DFT-r2SCAN gives monoclinic LaMoN3 in C2/c, No. 15 an electron effective mass for density of states calculations of 4.8 m_0, an electron effective density of states (Nc) at 300 K of 2.7e+20 per cm³, an energy separation between the two lowest conduction bands of 0.11 eV, an effective mass of holes of 2.6 m_0, a m*_DOS,h of 6.3 m_0 and an effective valence band density of states (300 K) of 4e+20 per cm³.
QSGW predicts that rhombohedral ZnHgGe2O6 in R3, No. 146 has a calculated band gap of 3.41 eV.
r2SCAN+U predicts that trigonal K2Fe(PO4)2 in P-3, No. 147 has a max. atomic-sphere spin moment ms of 3.90 Bohr magnetons.
r2SCAN+rVV10 predicts that triclinic C22H12Br4FeO2S16 in P1, No. 1 has a formation enthalpy of 0.01 eV/atom.
DFT-r2SCAN gives Cs5Au2 in C2/c a net spin moment μS from a spin-orbit calculation of 0.41 μB per formula unit.
r2SCAN+rVV10 gives monoclinic CsKTe5 in Cm, No. 8 an electron effective mass for density of states calculations of 1.3 m_0, an electron effective density of states (Nc) at 300 K of 3.6e+19 per cm³, an energy separation between the two lowest conduction bands of 0.56 eV, an effective mass of holes of 0.37 m_0, a m*_DOS,h of 0.42 m_0 and an effective valence band density of states (300 K) of 6.9e+18 per cm³.
r2SCAN+rVV10 predicts that monoclinic NaTl2PaSe4 in P2/m, No. 10 has a Tl 6s orbital occupancy per atom of 1.9, a centroid of the occupied Tl 6s PDOS (E_VBM = 0) of -4.54 eV, a Tl 6p orbital occupancy per atom of 0.9, a Pa 6d orbital occupancy per atom of 2.8, a Pa 5f orbital occupancy per atom of 1.7 and a centroid of the occupied Pa 5f PDOS (E_VBM = 0) of -1.40 eV.
r2SCAN+U shifted to the HSE06 gap predicts that trigonal MgMnF6 in P-31c, No. 163 has a photon energy hν at the 1 per micron onset of direct absorption of 5.44 eV, a calculated absorption onset relative to the band gap of 0.08 eV, a photon energy hν at the 10 per micron onset of direct absorption of 6.04 eV, an α_direct at λ = 589 nm of 0.00 per μm and a photovoltaic efficiency limit of a 0.5 μm film from direct optical transitions of 0.0 %.
DFT-r2SCAN gives orthorhombic La2Rh in Cmcm, No. 63 a La 5d partial density of states at the Fermi level per eV per La atom of 0.98, a La 4f partial density of states at the Fermi level per eV per La atom of 0.097 and a Rh 4d partial density of states at the Fermi level per eV per Rh atom of 0.21.
DFT-r2SCAN predicts that orthorhombic Cu2InSn in Pmm2, No. 25 has a reflectivity at 450 nm of 75 %, a reflectivity at 550 nm of 76 %, a reflectivity at 633 nm of 75 % and a reflectivity at 650 nm of 75 %.
r2SCAN+U gives monoclinic BaCoPuO5 in C2/c, No. 15 a formation enthalpy of -2.57 eV/atom.
r2SCAN+rVV10 with HSE06 band edges gives the hexagonal GdInO3(10-10)/orthorhombic Zn2SnO4(001) [spinel (100)] heterointerface (remark: 4f levels left out) a VBM of the film relative to the substrate of -0.07 eV and a CBM of the film relative to the substrate of 0.65 eV.
DFT-r2SCAN predicts that orthorhombic TiNbSi in Pnma, No. 62 (remark: metallic, and in good metals electrons carry most of the heat) has a Pugh's ratio B/G of 1.97, a longitudinal wave velocity of 6.86 km/s, a shear wave velocity of 3.77 km/s, a mean sound speed of 4.21 km/s, a Debye temperature θD of 494 K and a minimum lattice thermal conductivity of 1.2 W/m·K.
DFT-PBEsol gives tetragonal K2SeI4 in I4/mmm, No. 139 a B0 of 10 GPa.
DFT-HSE06 gives Ga5PAsSb3 in R3m (-0.8% biaxial strain in the (10-10) plane) a mean atomic volume of 25.6 A^3/atom.
N12 gives a neutral vacant Zn site in rhombohedral Zn2BiSbO6 in R-3, No. 148 (40-atom cell, μi = μi(pure element)) an E_f of 4.56 eV.
DFT-r2SCAN predicts that orthorhombic La6In5Sb in Immm, No. 71 has a density of states at the Fermi energy including spin-orbit interaction of 0.72 per eV per atom.
r2SCAN+rVV10 predicts that TcOCl4 in P21/c has an O quadrupolar coupling constant CQ (absolute value) of 0.394 MHz and a highest O NQR frequency of 0.118 MHz.
DFT-r2SCAN predicts that rhombohedral PdPt3Al4 in R3, No. 146 has a Pd 4d partial density of states at the Fermi level per eV per Pd atom of 0.094, a Pt 5d partial density of states at the Fermi level per eV per Pt atom of 0.13 and an Al 3p partial density of states at the Fermi level per eV per Al atom of 0.16.
r2SCAN with HSE06 band edges predicts that C on O's site in Mg2B2O5 in P-1 (site 2i at 0.06 0.86 0.3, in the growth that favours it most) (remark: further charges may be stable) has a formation energy (charge +1, Fermi level at VBM) of 1.68 eV, a formation energy (charge 0, Fermi level at VBM) of 3.80 eV and a formation energy (charge -1, Fermi level at VBM) of 6.93 eV.
DFT-r2SCAN gives orthorhombic Mg2RuRhAs2 in Ibam, No. 72 an ωp of 2.74 eV, an rms electron group velocity at EF of 3.41 ×10⁵ m/s, a ρλ of 23.8 ×10⁻¹⁶ Ω m², a minimum plasma frequency of 2.64 eV, a largest principal plasma frequency of 2.81 eV and a product of resistivity and electron mean free path along the most favourable axis of 22.4 ×10⁻¹⁶ Ω m².
DFT-r2SCAN gives tetragonal TaCuAu4 in P4/mmm, No. 123 a density of states at the Fermi energy including spin-orbit interaction of 0.45 per eV per atom.
DFT-r2SCAN gives WFe3 in P4/mmm a mean interband ε″ (800–2500 nm) of 45.
DFT-r2SCAN predicts that orthorhombic YZrCu in Cmcm, No. 63 has an unscreened Drude plasma energy of 3.12 eV, a lowest principal unscreened plasma frequency of 2.84 eV, an energy of the lowest-lying plasmon of 13.66 eV, a LSPR quality factor −ε′/ε″ (λ = 633 nm) of 0.31, an αs (opaque sample) of 38 % and a light transmittance τv of a 10 nm layer of 25 %.